First-principles data

Calculations on a neutral H interstitial in In8N5P3 (space group Pm) (32-atom cell) with HSE06 yield an electronic density of states near the Fermi level (within about 0.4 eV) of 0.060 states/eV per atom. Calculations on CaMgPd4Sn2 (space group R-3m) with r2SCAN yield a d<sub>NN</sub>(Mg–Pd) of 2.59 angstrom, a d<sub>NN</sub>(Pd–Sn) of 2.73 angstrom and a d<sub>NN</sub>(Ca–Pd) of 3.01 angstrom. With r2SCAN, we obtain for Ca<sub>2</sub>RhGa<sub>7</sub> (space group P-4m2, tetragonal) a plasma frequency of 4.75 eV, a square root of the mean-square Fermi velocity of 6.70 ×10⁵ m/s, a λ × ρ<sub>0</sub> of 15.6 ×10⁻¹⁶ Ω m², a lowest Drude plasma frequency of 2.97 eV, a max. plasma freq. of 5.43 eV and a ρ × λ (best axis) of 12.2 ×10⁻¹⁶ Ω m². Calculations on KCaBr<sub>3</sub> (space group Cmcm, orthorhombic) with r2SCAN+rVV10 yield an effective hole mass along the crystallographic c axis of 2.0 mₑ, a hole eff. mass (b direction) of 2.3 mₑ and a hole effective mass along a of 2.8 mₑ. With r2SCAN, we obtain for FeCuZn<sub>2</sub> (space group R-3m, rhombohedral) a reflectance (λ = 450 nm) of 56 %, a reflectance (λ = 550 nm) of 61 %, a reflectance (λ = 633 nm) of 64 % and a reflectance (λ = 650 nm) of 67 %. Calculations on La<sub>2</sub>ScPd<sub>3</sub>Ge<sub>4</sub> (space group P-4m2, tetragonal) with r2SCAN yield a density of states at the Fermi energy of 0.39 per eV per atom. With PBEsol, we obtain for MgC2 (space group P42/mnm) (+1.5% biaxial strain in the (110) plane) a strain energy of 3.336 meV/atom and a mean biaxial stress (tension positive) of 2.804 GPa. With r2SCAN, we obtain for TeO3 (space group P6322) an electron Fröhlich parameter α<sub>e</sub> of 0.855, an electron-polaron binding energy E<sub>b</sub> of 62 meV, an electron polaron effective mass of 0.28 mₑ and a mean energy of the longitudinal polar phonons of 72 meV. With PBEsol+DMFT, we obtain for Y<sub>2</sub>Ni<sub>3</sub>P<sub>4</sub> (space group P-4m2, tetragonal) a maximum dynamically screened moment of a d shell in the paramagnetic state of 0.041 μB, a maximum instantaneous local moment of a d shell of 0.976 μB and a mass enhancement m*/m of 1.129. Calculations on Y2CrPt3Si4 (space group P-4m2) with r2SCAN with spin–orbit coupling yield a μ<sub>orb</sub> of Y (spins ∥ a) of -0.001 μB and a μ<sub>orb</sub> of Cr (spins ∥ a) of 0.028 μB. With PBEsol, we obtain for Y<sub>5</sub>Nb<sub>2</sub>O<sub>12</sub> (space group C2/m, monoclinic) (+2% biaxial (001) strain at constant perpendicular cell length) an electronic density of states near the Fermi level (within about 0.4 eV) of 0.087 states/eV per atom and a mean biaxial stress (tension positive) of 7.051 GPa. With r2SCAN, we obtain for LuScIn<sub>4</sub>S<sub>8</sub> (space group C2/m, monoclinic) (-2% biaxial strain parallel to (010)) a longest center-to-vertex distance in the S coordination polyhedron of 2.665 angstrom and an out-of-plane strain normal to (010) of 2.445 %. Calculations on LaAg4Ga8 (space group I4/mmm) with r2SCAN yield a calculated band gap of 0.0 eV. With r2SCAN, we obtain for SrMgIn<sub>11</sub> (space group C2/m, monoclinic) a worst-axis resistivity scaling figure of merit ρ<sub>0</sub> × λ of 16.1 ×10⁻¹⁶ Ω m². With r2SCAN+rVV10, we obtain for a random alloy of Sn0.875Rh0.125S (space group Pnma) (remark: The cell didn't keep the structure that is given, since its atoms moved up to 1.4 Å from their sites, so its values are those of a distorted form) an average Sn–S bond length of 2.63 angstrom and an average Rh–S bond length of 2.40 angstrom. Calculations on LaMnGa<sub>6</sub> (space group P4/mmm, tetragonal) with r2SCAN yield a 4s-projected electron count per Ga site in the occupied bands of 1.1, a gallium 4s band centre (filled states only, Fermi level at zero) of -6.70 eV, a 4p-projected electron count per Ga site in the occupied bands of 2.1 and a gallium 4p band centre (filled states only, Fermi level at zero) of -3.58 eV. Calculations on Sc<sub>2</sub>MoO<sub>5</sub> (space group P2<sub>1</sub>/c, monoclinic) with r2SCAN yield a volume of 11 A^3/atom. With r2SCAN, we obtain for BaNiRhCu (space group R3m) a mean atoms-in-molecules (AIM) basin volume for Ba of 28.0 Å³, a mean atoms-in-molecules (AIM) basin volume for Ni of 16.0 Å³, a mean atoms-in-molecules (AIM) basin volume for Rh of 23.8 Å³ and a mean atoms-in-molecules (AIM) basin volume for Cu of 15.9 Å³. Calculations on Na<sub>2</sub>NpBr<sub>6</sub> (space group P4<sub>2</sub>/mnm, tetragonal) with r2SCAN+rVV10 shifted to the HSE06 gap yield an index of refraction at 589 nm for light polarized perpendicular to the c-axis of 1.83 and a c-axis refractive index at 589 nm of 1.86. With r2SCAN, we obtain for BaCuInP<sub>2</sub> (space group C2/m, monoclinic) a modulus of the copper nuclear quadrupole coupling e²Qq/h of 12.3 MHz, a highest NQR transition frequency for Cu of 6.14 MHz, an electric field gradient V<sub>zz</sub> at In of 7.38 ×10²¹ V/m², an In-site field-gradient asymmetry parameter of 0.29, a modulus of the indium nuclear quadrupole coupling e²Qq/h of 138 MHz and a highest NQR transition frequency for In of 22.8 MHz. With r2SCAN, we obtain for AgZnAl6 (space group Amm2) a shear modulus of 31.2 GPa, a Young modulus of 84.1 GPa, a Poisson's ratio of 0.35, a crystal density of 4.34 g/cm³, a bulk modulus of elasticity of 92.5 GPa and an A^U of 0.37. With r2SCAN+U shifted to the HSE06 gap, we obtain for In<sub>3</sub>CrO<sub>6</sub> (space group R-3, rhombohedral) a n<sub>∞</sub> of 2.02, an ε<sub>inf</sub> of 4.08, an index of refraction at 589 nm of 2.07, a Δn(λ → ∞) of 0.021, a birefringence (λ = 589 nm) of 0.023 and an Abbe no. of 28. Calculations on Ta<sub>2</sub>VSe<sub>2</sub>S<sub>4</sub> (space group Cm, monoclinic) with r2SCAN+rVV10 yield a formation energy of -1.1 eV/atom. With MACE-MPA-0 (machine-learned potential), we obtain for CdPbTeO6 (space group P312) (on the lattice of CdSnTeO6) a lowest optical phonon frequency at Γ (imaginary shown as negative) of 70.73 cm^-1. With MACE-MPA-0+D3(BJ) (machine-learned potential), we obtain for Li2AlBS4 (space group I-4) a volume of 17 A^3/atom. With r2SCAN+U, we obtain for LaTi<sub>11</sub>O<sub>20</sub> (space group P-1, triclinic) an elastic stiffness C44 of 75.3 GPa, an elastic stiffness C55 of 92.1 GPa, an elastic stiffness C66 of 84.7 GPa, an elastic stiffness C14 of -10.0 GPa, an elastic stiffness C15 of -6.6 GPa and an elastic stiffness C16 of -12.0 GPa. With r2SCAN+DMFT at 600 K with a fixed double counting, paramagnetic, we obtain for Ti<sub>3</sub>NbAl<sub>2</sub>C<sub>2</sub> (space group P3m1, trigonal) an E<sub>g</sub> (DMFT, paramagnetic) of 0.0 eV, an effective mass enhancement from dynamical mean-field theory of 1.10, a DMFT electronic specific heat coefficient per formula unit of 6.0 mJ/(mol K²), a maximum instantaneous local moment along a single axis (DMFT) of 1.69 μB and a largest long-lived local moment along one axis in paramagnetic DMFT of 0.10 μB. With r2SCAN, we obtain for ScNiAs (space group F-43m) a m<sub>e</sub>* (DOS) of 3.8 mₑ, a N<sub>C</sub> (300 K) of 1.9e+20 cm^-3, an energy separation to the next conduction band of 1.59 eV, a m<sub>h</sub>* of 0.38 mₑ, a hole DOS effective mass of 1.2 mₑ and an effective density of states in the valence band at room temperature of 3.1e+19 cm^-3. With r2SCAN, we obtain for SrPd<sub>9</sub>Ga<sub>3</sub> (space group C2/m, monoclinic) a mean atoms-in-molecules (AIM) charge on Sr of 1.40 e, a mean atoms-in-molecules (AIM) charge on Pd of -0.33 e and a mean atoms-in-molecules (AIM) charge on Ga of 0.53 e. Calculations on InGa5P5Sb (space group P3m1) (+2.4% biaxial strain in the (0001) plane) with r2SCAN+SOC yield a strain energy of 13.42 meV/atom and a mean biaxial stress (tension positive) of 3.803 GPa. With r2SCAN, we obtain for YbMnRhGe<sub>2</sub> (space group I-4m2, tetragonal) a net magnetic moment μ of 0.0 μB per atom. With r2SCAN, we obtain for Ba<sub>5</sub>SnIr<sub>4</sub>O<sub>18</sub> (space group P1, triclinic) a crystal density of 6.96 g/cm³, an energy above the convex hull of competing phases of 110 meV/atom and a cohesive energy of 5.07 eV/atom.